We ran r2SCAN+rVV10 on La3C2 in P-3m1, #164 and found that its E_above_hull is 61 meV atom⁻¹, its cohesive energy Ec is 5.81 eV atom⁻¹, its D(EF) is 0.39 per eV per atom, its band value of the electronic specific heat coefficient is 4.60 mJ/(mol K²) and its crystal density is 5.77 g cm⁻³.